Calculated properties

- Mg<sub>3</sub>BaGe<sub>2</sub> (C2/m): DFT-r2SCAN (remark: the crystal is unstable) energy liberated by reaction with solid Al 0.46 eV per Al atom